Task: estimate the r2SCAN+U result for NaCoGaF6 in P-31c.
Answer: number of electrons in occupied 2p states per F atom 5.6 and fluorine 2p band centre (filled states only, valence band top at zero) -3.69 eV

Q: What does r²SCAN give for the Hf-Ti-In compound Hf3Ti2In4 in C2/m?
A: The number of electrons in occupied 5d states per Hf atom is 3.1, the occupied Hf 5d band center relative to the Fermi level is -1.70 eV, the number of electrons in occupied 3d states per Ti atom is 2.8, the occupied Ti 3d band center relative to the Fermi level is -1.39 eV, the number of electrons in occupied 5s states per In atom is 1.1 and the occupied In 5s band center relative to the Fermi level is -6.21 eV.

Q: What does r²SCAN give for CaRu2Sb2 (calcium ruthenium antimonide) in I4/mmm?
A: The number of electrons in occupied 4d states per Ru atom is 7.7, the occupied Ru 4d band center relative to the Fermi level is -2.24 eV, the number of electrons in occupied 5s states per Sb atom is 1.6, the occupied Sb 5s band center relative to the Fermi level is -10.38 eV, the number of electrons in occupied 5p states per Sb atom is 3.5 and the occupied Sb 5p band center relative to the Fermi level is -4.08 eV.

Task: estimate the r²SCAN result for Al2CoFeRh2Ti2 in P-4m2.
Answer: number of electrons in occupied 3d states per Ti atom 2.8, occupied Ti 3d band center relative to the Fermi level -2.75 eV, number of electrons in occupied 3d states per Fe atom 7.0, occupied Fe 3d band center relative to the Fermi level -1.77 eV, number of electrons in occupied 3d states per Co atom 7.9 and occupied Co 3d band center relative to the Fermi level -2.33 eV

Task: estimate the r²SCAN result for K2NaPdF6 (potassium sodium palladium fluoride) in I4/mmm.
Answer: number of electrons in occupied 3p states per K atom 6.0, potassium 3p band centre (filled states only, valence band top at zero) -12.19 eV, number of electrons in occupied 4d states per Pd atom 7.9, palladium 4d band centre (filled states only, valence band top at zero) -3.29 eV, number of electrons in occupied 2p states per F atom 5.7 and fluorine 2p band centre (filled states only, valence band top at zero) -3.82 eV

Task: estimate the r²SCAN result for the Sc-Ir-Ga compound Sc3Ir2Ga in P4/mmm.
Answer: number of electrons in occupied 4p states per Ga atom 2.5 and occupied Ga 4p band center relative to the Fermi level -2.76 eV

Q: What does r²SCAN give for the Sc-Cu-Au-Sn compound Sc2CuAuSn2 in Pm?
A: The number of electrons in occupied 5s states per Sn atom is 1.5, the occupied Sn 5s band center relative to the Fermi level is -7.85 eV, the number of electrons in occupied 5p states per Sn atom is 3.4 and the occupied Sn 5p band center relative to the Fermi level is -2.75 eV.

Task: estimate the r²SCAN result for CoPd5Pt6 in Immm.
Answer: number of electrons in occupied 3d states per Co atom 7.5, occupied Co 3d band center relative to the Fermi level -2.80 eV, number of electrons in occupied 4d states per Pd atom 9.2, occupied Pd 4d band center relative to the Fermi level -2.89 eV, number of electrons in occupied 5d states per Pt atom 9.0 and occupied Pt 5d band center relative to the Fermi level -3.20 eV